Co₅In₆Ni (Cmmm, orthorhombic)
functional: PBEsol+DMFT
Sommerfeld coefficient γ: 62.53 mJ/(mol K²)

ordered RuIn₀.₂Al₀.₈ (P4/mmm, tetragonal)
functional: PBEsol+DMFT
Sommerfeld coefficient γ: 4.856 mJ/(mol K²)

B19 AuTi, uniaxially strained by +1.5% along [010]
functional: PBEsol+DMFT
Sommerfeld coefficient γ: 15.714 mJ/(mol K²)

Hf₂NbS₃Te₃ (P3m1, trigonal)
functional: PBEsol+DMFT
Sommerfeld coefficient γ: 15.120 mJ/(mol K²)

Mo₂W₅ (R-3m, rhombohedral)
functional: PBEsol+DMFT
Sommerfeld coefficient γ: 7.490 mJ/(mol K²)

MoNiP₂Sr (I-4m2, tetragonal), (100) facet, 5.8 Å slab
functional: PBEsol+DMFT
Sommerfeld coefficient γ: 13.380 mJ/(mol K²)

Al₇Ru (P4/mmm, tetragonal)
functional: PBEsol+DMFT
Sommerfeld coefficient γ: 7.704 mJ/(mol K²)

RuCoPtPd (Pmmm), on the lattice of FeCoPtPd
functional: PBEsol+DMFT
Sommerfeld coefficient γ: 32.064 mJ/(mol K²)

IrNbTa₂ (Fm-3m, cubic)
functional: PBEsol+DMFT
Sommerfeld coefficient γ: 3.956 mJ/(mol K²)

CrCo7 (P4/mmm), -1.5% biaxial strain in the (001) plane
functional: PBEsol+DMFT
Sommerfeld coefficient γ: 71.152 mJ/(mol K²)

CoRh₅ (P4/mmm, tetragonal)
functional: PBEsol+DMFT
Sommerfeld coefficient γ: 36.654 mJ/(mol K²)

CoPd4In3 (P2/m), +1.6% biaxial strain in the (001) plane
functional: PBEsol+DMFT
Sommerfeld coefficient γ: 87.84 mJ/(mol K²)

Sr2YCu3O6 (P4/mmm), (101) surface, 3.6 Å film
functional: PBEsol+DMFT
remark: doubtful: the result may have an error that comes from the set-up or the analysis
Sommerfeld coefficient γ: 85.30 mJ/(mol K²)

P₄Sc₂Ti₃Zr₃ (Pmm2, orthorhombic)
functional: PBEsol+DMFT
Sommerfeld coefficient γ: 24.65 mJ/(mol K²)

S₆TaTiV (P3m1, trigonal), with the lattice vectors of TiSnTaS₆
functional: PBEsol+DMFT
Sommerfeld coefficient γ: 31.662 mJ/(mol K²)

CuS (copper monosulfide) (F-43m, cubic)
functional: PBEsol+DMFT
Sommerfeld coefficient γ: 3.770 mJ/(mol K²)